- alpha-cristobalite GeO₂ (P4₁2₁2, No. 92): r2SCAN volume of the conventional unit cell 176.2 Å³, number of formula units Z 4
- hexagonal Cr₂SbTe (P-6m2, No. 187): PBEsol volume of the conventional unit cell 80.43 Å³, number of atoms in the cell 4